First-principles data

TlIn5P6 [P31m], bands: hse06, direction: fastest, kelvin: 300, field: 100, length: 50, alpha: 1.11; ensemble Monte Carlo (on r²SCAN's valleys corrected by HSE06, with an input set by hand) (remark: with an input chosen by hand); maximum drift velocity of electrons 2.64 10⁷ cm/s; field at which electrons reach 90% of their maximum velocity 6.6 kV/cm; field at the electrons' peak velocity 8.9 kV/cm; fall of the electrons' velocity between the field of its maximum and twice that field 41 %; drift velocity of electrons at 100 kV/cm 0.68 10⁷ cm/s; mean energy of electrons at 100 kV/cm 0.783 eV
amorphous Fe68B14Ga12Zr6; r²SCAN (remark: a learned potential made the glass); density 7.416 g/cm³; formation energy -0.029 eV/atom
CuAlBr4 [#112], Mg replacing Al (Mg_{Al}); r²SCAN+rVV10 with HSE06 band edges (remark: further charges may be stable); unpaired electrons (charge 0) 1; unpaired electrons (charge -1) 0.00
Co4AgPd [#123]; PET-OMat-S (machine-learned potential); volume 12.8 Å³ per atom
monolayer PtSe2/PtTe interface; r²SCAN+rVV10 with HSE06 band edges (remark: this method failed a lab check: a barrier's change between two contacts, against spectra); electron barrier 0.885 eV; hole barrier 0.856 eV
Ge3TeSe2 [#156], Te antisite on the Ge site (Te_{Ge}), Wyckoff position 1b at (1/3, 2/3, 0.32), growth conditions that minimize the defect formation energy; r²SCAN+rVV10 with HSE06 band edges (remark: further charges may be stable); formation energy with Fermi level at valence band top (charge +2) 0.82 eV; formation energy with Fermi level at valence band top (charge +1) 1.15 eV; formation energy with Fermi level at valence band top (charge 0) 1.36 eV
La2Si2O7 [#12]; r²SCAN (remark: elastically unstable); elastic constant (C46) 43.7 GPa
Zn3(OH)2F4 [#58]; r²SCAN; distance to the next valence band 0.00 eV
SrAgZn2Sn [#44]; r²SCAN; shear modulus 18.7 GPa; Young's modulus 50.5 GPa; Poisson ratio 0.35; density 6.48 g/cm³; hydrostatic bulk modulus 56.5 GPa
TiSi4C5 [I-4]; GGA-PBEsol; calculated band gap 1.80 eV
PbGe3Br8 [#166]; r²SCAN+rVV10; field gradient Vzz (Pb) 5.09 ×10²¹ V/m²; field gradient's asymmetry (Pb) 0.00; field gradient Vzz (Ge) 1.04 ×10²¹ V/m²; field gradient's asymmetry (Ge) 0.10; quadrupole coupling size (Ge) 4.94 MHz; highest NQR line (Ge) 0.823 MHz
BaIr8P4 (110) surface [#87], thickness t = 7.3 Å; GGA-PBEsol; surface energy 2.08 J/m²
NiAlCl6 [C2/m]; r²SCAN+rVV10; largest spin moment on one atom 0.849 μB
GaScGe2O7 [#5]; GGA-PBEsol (remark: doubtful); hole mass (harmonic mean over directions) 1.652 m_e
Ba3U2NpO9 [#164]; r²SCAN+U; energy of formation -3.39 eV per atom
Hf2ZnSi2 [#12]; r²SCAN; electrons per atom (filled shells, Hf 5d) 3.4; band centre from the Fermi level (filled shells, Hf 5d) -2.77 eV; electrons per atom (filled shells, Zn 3d) 9.9; band centre from the Fermi level (filled shells, Zn 3d) -8.41 eV; electrons per atom (filled shells, Si 3p) 3.2; band centre from the Fermi level (filled shells, Si 3p) -4.22 eV